crystal  space group  method  me* [m₀]
VLiPO4  Cmcm  r2SCAN+U  1.40